According to r²SCAN+rVV10, Ti$_{4}$ON in I4$_{1}$md has a unit-cell volume of 291.8 Å³, a number of formula units Z of 4 and a volume per atom of 12.16 Å³.

At the PET-MAD-S 1.6 (machine-learned potential) level, InGa3Sb4 in R3m shows a unit-cell volume (hexagonal axes) of 730.3 Å³ and a number of formula units Z of 3.

At the r²SCAN+rVV10 level, Li$_{2}$Ru$_{4}$Ga$_{2}$Al$_{3}$ in I4/mmm shows a unit-cell volume of 304.5 Å³ and a number of formula units Z of 2.

According to PET-OMat-S (machine-learned potential), HfMoWTiO$_{8}$ in Pmmm (remark: doubtful: it relaxed to a cell whose proportions differ from the given one's by over 8%) has a unit-cell volume (12 atoms) of 143.9 Å³.

At the r2SCAN level, Re$_{2}$O$_{5}$ in Cmmm shows a unit-cell volume of 179.2 Å³, a number of formula units Z of 2 and a volume per atom of 12.80 Å³.

According to r2SCAN, Rb$_{4}$Au$_{7}$Sn$_{2}$ in R$\bar{3}$m has a unit-cell volume (hexagonal axes) of 1187 Å³, a number of formula units Z of 3 and a volume per atom of 30.43 Å³.

According to r2SCAN, Ir$_{3}$Be$_{2}$Si in P$\bar{3}$m1 has a unit-cell volume (6 atoms) of 68.94 Å³.

According to LDA, AlBi3In2 in P3m1 has a unit-cell volume of 209.4 Å³ and a number of atoms in the cell of 6.

At the r2SCAN level, Cd5ZnSTe5 in Pmm2 shows a unit-cell volume of 387.6 Å³ and a number of atoms in the cell of 12.

According to r2SCAN, CaAgSb in Pnma has a unit-cell volume (12 atoms) of 300.3 Å³.

At the r2SCAN level, RbAsCl$_{3}$F in P1 shows a unit-cell volume of 179.6 Å³ and a number of atoms in the cell of 6.

At the r2SCAN level, 24R-SiC shows a unit-cell volume (hexagonal axes) of 495.4 Å³ and a number of formula units Z of 24.

According to r2SCAN, TiTaMo$_{4}$ in Cmmm has a unit-cell volume (12 atoms) of 192.1 Å³.

According to r2SCAN, Fe3Se in Cmcm has a unit-cell volume (Z = 4) of 225.9 Å³ and a volume per atom of 14.12 Å³.

At the PBE level, CrCl$_{3}$ in R$\bar{3}$ shows a unit-cell volume (hexagonal axes, Z = 6) of 643.2 Å³.

According to r2SCAN, YPb in P4/mmm has a unit-cell volume of 56.02 Å³ and a number of formula units Z of 1.

At the PBE level, L10 NiCu shows a unit-cell volume (2 atoms) of 22.68 Å³ and a volume per atom of 11.34 Å³.

At the LDA level, AlSe in R-3m shows a unit-cell volume (hexagonal axes, 12 atoms) of 289.6 Å³.

At the r²SCAN+rVV10 level, Mg$_{4}$VO$_{5}$ in C2/m shows a unit-cell volume of 186.2 Å³ and a number of atoms in the cell of 20.

At the AM05 level, VNbSiGe in Pmm2 shows a unit-cell volume of 59.06 Å³, a number of formula units Z of 1 and a volume per atom of 14.76 Å³.

According to PBEsol+U, ErIrSi$_{3}$ in I4mm has a unit-cell volume of 169.3 Å³ and a number of formula units Z of 2.

According to PET-OMAD-S (machine-learned potential), LaY in R3m has a unit-cell volume (hexagonal axes, 18 atoms) of 586.4 Å³ and a volume per atom of 32.58 Å³.

At the MACE-MPA-0 (machine-learned potential) level, Si$_{5}$C$_{2}$Ge$_{3}$ in I$\bar{4}$m2 (remark: doubtful: it relaxed to a cell whose proportions differ from the given one's by over 8%) shows a unit-cell volume of 325.6 Å³, a number of formula units Z of 2 and a volume per atom of 16.28 Å³.

At the r2SCAN level, Sn$_{5}$SiO$_{3}$ in P2$_{1}$ shows a unit-cell volume (18 atoms) of 450.4 Å³ and a volume per atom of 25.02 Å³.